First-principles data

B₁₆Ni₅ (Pmma)
functional: r2SCAN
ΔHf: -0.04 eV/atom

Fm-3m Pt(111) on I4122 CdAs2(110)
functional: r2SCAN+rVV10 with HSE06 band edges
remark: this method failed a lab check: a barrier's change between two metals on one substrate
n-type SBH: 0.0109 eV
p-type SBH: 0.898 eV

hexagonal close-packed Os
functional: r2SCAN
remark: metallic, and in good metals electrons carry most of the heat
electronic part of the thermal conductivity at room temperature derived from the electrical resistivity via the W–F law: 100 W/(m K)
Pugh's ratio B/G: 1.54
longitudinal wave velocity: 5.97 km s⁻¹
transverse acoustic velocity: 3.53 km s⁻¹
average sound velocity: 3.91 km s⁻¹
ΘD: 483 K
amorphous limit of the lattice thermal conductivity: 1.2 W/(m K)
measured: longitudinal speed of sound 5750 m/s (polycrystal, 293 K), transverse speed of sound 3340 m/s (hcp), Debye temperature 500 K (0 K)

Ra3Mg2As4 (C2/m)
functional: r2SCAN+rVV10
Ra 6d PDOS at EF (states/eV/Ra atom): 0.036
As 4s PDOS at EF (states/eV/As atom): 0.004
As 4p PDOS at EF (states/eV/As atom): 0.062

CsHIn (R3̄m)
functional: r2SCAN+rVV10
real part of the relative permittivity at 633 nm: 4.5
imaginary dielectric function ε2(633 nm): 7.1

B₃InP₂Sb₂ (P4̄m2)
functional: HSE06
Debye temperature derived from elastic moduli: 483.9 K

Sr2AuAl (R3m)
functional: HSE06
remark: doubtful: it includes the strain energy of another functional's geometry
ΔHf: -0.46 eV/atom

O₅Te₂ (P2₁)
functional: r2SCAN
largest longitudinal piezoelectric stress constant: 1.23 C/m2
longitudinal d_max: 17.8 pC/N
largest shear component of the piezoelectric strain tensor: 31.2 pC/N
hydrostatic piezoelectric strain coefficient (magnitude): 14.1 pC/N
effective g33 along the optimum direction: 115 mV m/N
(k_t²)_max: 12.1 %

Cs₂I₆NaNb (Fm3̄m)
functional: r2SCAN+rVV10
E_above_hull: 42 meV/atom
atomization energy per atom: 3.06 eV/atom
density: 4.59 g/cm³
ΔEf with SOC: -1.223 eV/atom

SnGe5C2 (R3m), +0.75% biaxial strain in the (0001) plane
functional: HSE06
calculated band gap Eg: 0.00 eV

alpha-P₂W
functional: r2SCAN
ΔHf: -0.39 eV/atom

La₃OSn (Pm3̄m)
functional: r2SCAN+rVV10
ΔHf: -1.72 eV/atom

GaMgNiRu (Pmmm)
functional: BEEF-vdW
remark: without LO-TO splitting
highest optical phonon frequency at Γ: 353 cm⁻¹

SrCu2O2 (I41/amd)
functional: HSE12
calculated band gap Eg: 3.69 eV
measured: optical gap 3.3 eV (tetragonal, direct, approximate)

CuRh₂V (Pmmn)
functional: r2SCAN
free-carrier plasma frequency: 3.26 eV
rms electron group velocity at EF: 3.06 ×10⁵ m/s
λ × ρ0: 16.1 ×10⁻¹⁶ Ω m²
min. plasma freq.: 2.96 eV
maximum Drude plasma frequency: 3.78 eV
ρλ along the most favorable axis: 11.4 ×10⁻¹⁶ Ω m²

Ta₂Ti₃ (C2/m)
functional: r2SCAN
density: 9.551 g/cm³
mean nearest-neighbour (NN) spacing: 2.798 Å
lattice parameter a: 10.22 Å
unit-cell parameter b: 3.326 Å
cell parameter along the c axis: 7.198 Å
∠(a, c) of the conventional cell: 134.1 deg

C₁₄H₁₂ClN₃OS (P1̄)
functional: HSE06
calculated band gap Eg: 3.34 eV

Ba₂CaTe₃ (P3̄m1), I_Te, Wyckoff 2d, x = 1/3, y = 2/3, z = 0.86, chemical potentials most favourable to this defect
functional: r2SCAN+rVV10 with HSE06 band edges
defect formation energy at mid-gap: -0.86 eV

SiTe₂ (P2₁/c)
functional: r2SCAN+rVV10
volume: 33.7 Å³ per atom

L12 Fe₃Ga, (1 1 0) surface plane, terminated by half a layer of Fe, with FeGa beneath
functional: r2SCAN
scalar surface stress ½ Tr f (positive if tensile): 2.1 N/m

CuK₂O₆Pt₂ (C2/m)
functional: r2SCAN
effective mass of electrons: 33.00 m0

BaMnSe₃ (C2/c)
functional: r2SCAN+rVV10
occupation n_5p per Ba atom: 6.0
centroid of the occupied Ba 5p PDOS (E_VBM = 0): -13.24 eV
occupation n_3d per Mn atom: 5.3
centroid of the occupied Mn 3d PDOS (E_VBM = 0): -3.58 eV
occupation n_4p per Se atom: 4.8
centroid of the occupied Se 4p PDOS (E_VBM = 0): -2.74 eV

RhSc₃Zn₂ (P4/mmm)
functional: HISS+SOC
D(E) averaged from about 0.4 eV below to about 0.4 eV above EF: 0.421 states/eV per atom

Au₄GaY (P2/m)
functional: r2SCAN
imaginary part of the interband dielectric function at 3 eV: 8.1
imaginary part of the interband dielectric function at 5 eV: 6.5

AgCaSe₃Y (Cmcm)
functional: r2SCAN
E_above_hull: 61 meV/atom
atomization energy per atom: 4.45 eV/atom
density: 5.33 g/cm³

Fe₂Mo₂Y (I4/mmm)
functional: r2SCAN
density of electronic states at εF: 0.78 per eV per atom

Ca₆HfO₈ (Fm3̄m), Hfᵢ, growth conditions giving the lowest defect formation energy
functional: r2SCAN with HSE06 band edges
remark: further charges may be stable
E_f(q = +1, EF = E_VBM): -0.36 eV
E_f(q = 0, EF = E_VBM): 4.38 eV
E_f(q = -1, EF = E_VBM): 9.83 eV

Ga₂SSe (R3m)
functional: PET-OMat-S+D3(BJ) (machine-learned potential)
volume: 23.0 Å³ per atom

ReO2 (Pbcn)
functional: LDA
density: 11.97 g/cm³
energy above the convex hull of competing phases: -103 meV/atom
N(EF): 0.30 per eV per atom
measured: density 11.4 g/cm³ (orthorhombic, high-temperature form)

Ga₆NZr₁₀ (P3̄1m)
functional: r2SCAN
electrical resistivity at 300 K: 170.0 μΩ cm

6H-SiC (0001)–RhPb interface
functional: r2SCAN with HSE06 band edges
remark: this method failed its lab check
n-type SBH: 1.02 eV
p-type SBH: 1.89 eV

LaZnPO (P4/nmm)
functional: r2SCAN
electric field gradient (EFG) Vzz at lanthanum nuclei: 8.15 ×10²¹ V/m²
asymmetry parameter of the electric field gradient at La: 0.00
La quadrupolar coupling constant CQ (absolute value): 40.6 MHz
highest NQR transition frequency for La: 8.69 MHz
electric field gradient (EFG) Vzz at zinc nuclei: -0.40 ×10²¹ V/m²
asymmetry parameter of the electric field gradient at Zn: 0.00